First-principles data

Crystal	Space group	System	Method	Remark	Result
pyrite copper ditelluride	-	-	r²SCAN	-	density of states at the Fermi level with spin-orbit coupling 0.60 per eV per atom
Ag3PbCl8	Cm	-	r2SCAN+rVV10	-	centre of gravity of the occupied Cl 3p states with respect to the Fermi energy -2.59 eV
MgBeS₂	I-42d	vacant S site	r2SCAN with HSE06 band edges	-	spectral width of the emission at room temperature (h⁺ capture, initial q = +1) 0.65 eV
stannite copper zinc germanium sulfide	I-42m	strained +1.5% in shear between [001] and [100]	PET-MAD-S 1.6 (machine-learned potential)	-	elastic strain energy 0.461 meV/atom; τ 0.619 GPa
Mg2Rh5AlB2	P4/mbm	electrons	r2SCAN + spin-orbit coupling	The undoped crystal's own electrons and holes change the coefficient by 10 μV/K or more up to 10²¹ per cm³ at 300 K, up to 10²¹ at 600 K and up to 10²¹ at 900 K, and the second set's often at heavier doping and lower temperature too. Those values, of which some even have their sign reversed, hang on the overlap, and on giving electrons and holes the same relaxation time. r2SCAN can close a real gap	S at carrier concentration 1e+18 cm⁻³ and T = 600 K 16 μV/K; S at carrier concentration 1e+19 cm⁻³ and T = 600 K 16 μV/K; S at carrier concentration 1e+20 cm⁻³ and T = 600 K 16 μV/K; S at carrier concentration 1e+21 cm⁻³ and T = 600 K 18 μV/K
MnNi₁₄Ir	Amm2	-	r²SCAN	-	calculated E_gap 0.00 eV
Ti₃MoB₄	Amm2	-	the RPA on the bulk modulus (on r2SCAN's orbitals)	-	B_RPA 240 GPa
CsSrFe₃O₆	P2₁	-	r2SCAN+U	-	stabilisation energy of the lowest-energy order found (collinear or non-collinear) with respect to the candidate's own magnetic order 0.0 meV per magnetic atom; noncollinear stabilization energy with the crystal structure held fixed 0.0 meV per magnetic atom; E(lowest collinear) − E(noncollinear) 0.0 meV per magnetic atom; noncoplanar energy gain ΔE vs. the lowest collinear or coplanar spin arrangement 0.0 meV per magnetic atom; ΔE = E(FM) − E(lowest order, noncollinear included) 311 meV per magnetic atom; magnetization allowing for noncollinear spins 0.00 T